Computed values

[DFT-PBEsol] Sm3InO (Pm-3m, #221): unit cell volume = 117.4 Å³, number of formula units Z = 1
[MACE-MPA-0+D3(BJ) (machine-learned potential)] Si3GeO8 (C2/m, #12): unit cell volume = 200.3 Å³, number of formula units Z = 2, volume per atom = 8.345 Å³
[DFT (r2SCAN)] Cd6TeS4Se (Cm, #8): unit cell volume = 660.3 Å³, number of atoms in the cell = 24
[HSEsol] Pt5SiAs (P4/mmm, #123): unit cell volume = 105.8 Å³, number of atoms in the cell = 7, volume per atom = 15.11 Å³
[PET-OMat-S (machine-learned potential)] MgNiO2 (Pmmm, #47): unit cell volume = 38.10 Å³, number of atoms in the cell = 4
[DFT-PBEsol] Sn2Ge2S3Se (Cm, #8): unit cell volume (16 atoms) = 357.4 Å³
[DFT-PBEsol] half-Heusler HfPtGe: unit cell volume (12 atoms) = 228.0 Å³
[DFT (r2SCAN)] HfCo2Si2 (I4/mmm, #139): unit cell volume (10 atoms) = 130.7 Å³
[DFT (r2SCAN)] Ni4SnGeS8 (F-43m, #216): unit cell volume = 977.0 Å³, number of atoms in the cell = 56
[DFT-PBEsol] Fe2ZrSn2 (I4/mmm, #139): unit cell volume (Z = 2) = 181.2 Å³
[DFT (r2SCAN)] BaPtSi3 (I4mm, #107): unit cell volume (Z = 2) = 197.2 Å³
[r2SCAN+U] Zn2NiO4 (Imma, #74): unit cell volume = 283.4 Å³, number of atoms in the cell = 28
[DFT (r2SCAN)] LiCaH3 (Pnma, #62): unit cell volume (20 atoms) = 206.6 Å³
[DFT (r2SCAN)] Mo4CrSi3 (I4/mcm): unit cell volume = 438.0 Å³, number of atoms in the cell = 32
[DFT (r2SCAN)] Hg2BeTe3 (Imm2, #44): unit cell volume = 366.6 Å³, number of formula units Z = 2
[r2SCAN+U+rVV10] FeMoI5 (C2/m, #12): unit cell volume (Z = 4) = 1061 Å³
[DFT-PBEsol] Nb3Si (Pmmn, #59): unit cell volume (8 atoms) = 130.8 Å³
[DFT (r2SCAN)] Rh2FeIn (P4/mmm): unit cell volume = 59.60 Å³, number of atoms in the cell = 4, volume per atom = 14.90 Å³
[WC] Rb2InH5 (I4mm, #107): unit cell volume (16 atoms) = 313.2 Å³
[optB88-vdW] TcAs2 (Pnnm, #58): unit cell volume = 107.2 Å³, number of formula units Z = 2
[DFT (r2SCAN)] Ti3Sb (Pm-3n): unit cell volume (8 atoms) = 142.8 Å³, volume per atom = 17.85 Å³
[r2SCAN+D3(BJ)] LiC (P-6m2, #187): unit cell volume (Z = 1) = 15.53 Å³
[DFT (r2SCAN)] YMnGa (Imma, #74): unit cell volume (Z = 4) = 234.8 Å³, volume per atom = 19.57 Å³
[DFT-PBE] Ga2AlNAs2 (Pm, #6): unit cell volume = 225.6 Å³, number of formula units Z = 2